Calculated properties

- tetragonal Ba2SrGeO in P4/mmm, #123: r²SCAN+rVV10 CIELAB lightness L* 67, CIELAB a* -1, b* 0.00, colour coordinate C* (CIELAB) 1
- strontianite (SrCO3) in Pnma, #62, 600 K: r2SCAN meta-GGA third- to second-order force ratio F_3/F_2 in percent at classical thermal displacements 19, percentage share of four-phonon interactions in the scattering of heat-conducting phonons 22
- tetragonal CePd2As2 in I4/mmm, #139, (001) slab, top layer a half layer of Ce, then As: r2SCAN meta-GGA site-projected magnetic moment of the outermost Ce atoms 1.05 Bohr magnetons
- tetragonal K4W2OCl10 in I4/mmm, #139: r²SCAN+U+rVV10 abs(m_spin) on W (SOC) 0.83 Bohr magnetons, abs(m_spin) on O (SOC) 0.27 Bohr magnetons
- hexagonal Cu2Ga in P-62m, #189: r2SCAN meta-GGA bulk elastic modulus 138 GPa
- Ag3AuO6 in P1: DFT-LDA (remark: doubtful: it includes the strain energy of another functional's geometry) ΔE_mix vs. Fdd2 Ag2O3 and Fdd2 Au2O3 -8.416 meV per atom
- Sc4Rh3Ag in P4/mmm: r2SCAN meta-GGA density of states at the Fermi level 0.41 per eV per atom
- monoclinic Mg4AgGa in C2/m, #12: r2SCAN meta-GGA (remark: metallic, and in good metals electrons carry most of the heat) bulk/shear modulus ratio 2.57, longitudinal acoustic velocity 4.48 km/s, S-wave velocity V_S 2.27 km/s, v_m 2.54 km/s, Debye temperature (Θ_D) 280 K, lower limit of lattice thermal conductivity 0.69 W/m-K
- CaMgIn in Pnma: r2SCAN meta-GGA C44 36.4 GPa, C55 13.4 GPa, C66 23.1 GPa
- orthorhombic Au2GeSe3 in Cmc21, #36, biaxially strained by +1.5% in the (100) plane: mBJ computed E_gap 1.16 eV
- triclinic C20H11N3 in P-1, #2: r²SCAN + SOC spin splitting of the valence band 0.00 meV, valence-band linear Rashba/Dresselhaus spin-splitting coefficient 0.00 eV Å, CB spin splitting 0.00 meV, coefficient α of the linear-in-k spin splitting in the conduction band 0.00 eV Å
- Fm-3m Cu(111) on an I-4 BPO4(100) substrate: r²SCAN+rVV10 with HSE06 band edges (remark: this method failed a lab check: a barrier's change between two metals on one substrate) Schottky barrier Φ_n 2.28 eV, Schottky barrier Φ_p 7.35 eV